Calculated properties

LaAl2Ge2 in I4/mmm by DFT-r2SCAN -> CIE 1976 lightness 80, color coordinate a* -1, color parameter b* -5, C* (CIELAB color) 5
MgScCrS4 in Imma by DFT-HSE06 -> clamped-ion dielectric permittivity ε(∞) 5.93, optical index n 2.43, linear birefringence 0.098, below-gap reflectance 0.174, electronic polarizability 21.0 Å³ per formula unit
Hf4Zn2In5 in P2/m by DFT-r2SCAN -> elastic constant C11 174 GPa, elastic constant C12 59.6 GPa, elastic constant C13 65.0 GPa, elastic constant C22 176 GPa, elastic constant C23 77.6 GPa, elastic constant C33 172 GPa
SrLaAu2 in P4/mmm by DFT-r2SCAN -> plasma frequency ω_p 5.58 eV, Fermi velocity v_F (rms) 6.40 ×10⁵ m/s, product of resistivity and mean free path 10.7 ×10⁻¹⁶ Ω m², plasma frequency along the direction where it is lowest 5.48 eV, ω_p,max 5.77 eV, figure of merit ρλ along the optimal transport axis 10.1 ×10⁻¹⁶ Ω m²
NaNbSe2 in P63/mmc, electrons by r2SCAN + spin-orbit coupling (remark: The undoped crystal's own electrons and holes change the coefficient by 10 μV/K or more up to 10¹⁸ per cm³ at 600 K and up to 10¹⁹ at 900 K, and the second set's often at heavier doping and lower temperature too. Those values hang on the gap, and on giving electrons and holes the same relaxation time. r2SCAN usually makes a gap too narrow. HSE06 gives these bands a gap of 0.97 eV) -> S (300 K, doping 1e+18 cm⁻³) -588 uV/K, S (300 K, doping 1e+19 cm⁻³) -391 uV/K, S (300 K, doping 1e+20 cm⁻³) -206 uV/K
LiVTe2 in P63/mmc, -1% biaxial strain parallel to (0001) by PET-OMAD-S (machine-learned potential) -> lowest optical phonon frequency at Γ (imaginary shown as negative) 35.88 cm-1
Tl4InF5 in I4 by DFT-r2SCAN -> average QTAIM atomic volume of Tl 28.2 Å³, average QTAIM atomic volume of In 21.5 Å³, average QTAIM atomic volume of F 14.2 Å³
Cu2CdSiSe2S2 in C2 by DFT-r2SCAN -> electron polaron coupling constant α 0.335, polaron binding energy for electrons 9.3 meV, e⁻ polaron eff. mass 0.17 m_0, hole Fröhlich coupling constant 0.763, binding energy E_pol of a hole polaron 21 meV, average longitudinal optical (LO) phonon energy 28 meV
YWO4 in Cmmm by r2SCAN+U -> average QTAIM atomic volume of Y 12.2 Å³, average QTAIM atomic volume of W 10.5 Å³, average QTAIM atomic volume of O 13.9 Å³
Y3NiAl3Si2 in P-62m by DFT-r2SCAN -> bulk modulus B_0 98 GPa
Sc2Pd7Au3 in Fmmm by DFT-r2SCAN -> imaginary part of the interband dielectric function at 3 eV 16, imaginary part of the interband dielectric function at 5 eV 6.4
BaYFe2O5 in P4/mmm by DFT-HSE06 -> clamped-ion dielectric permittivity ε(∞) 7.93, optical index n 2.82, linear birefringence 1.240, below-gap reflectance 0.226, electronic polarizability 19.2 Å³ per formula unit
Ti8C4Bi in C2/m by DFT-r2SCAN -> principal EFG component V_zz at the Bi site 46.6 ×10²¹ V/m², quadrupole asymmetry parameter for bismuth 0.13, magnitude of the Bi quadrupole coupling constant 475 MHz, highest Bi NQR frequency 79.1 MHz
Zr4AgZn5 in P4/mmm by DFT-r2SCAN -> imaginary part of the interband dielectric function at 3 eV 16, imaginary part of the interband dielectric function at 5 eV 6.7
FeCr2O4 in Fd-3m by DFT-r2SCAN -> Fe spin moment 3.24 Bohr magnetons, Cr spin moment 2.42 Bohr magnetons
InSbS2 in R-3m by r2SCAN+rVV10 -> reflectivity for light of wavelength 450 nm 38 %, reflectivity for light of wavelength 550 nm 45 %, reflectivity for light of wavelength 633 nm 41 %, reflectivity for light of wavelength 650 nm 38 %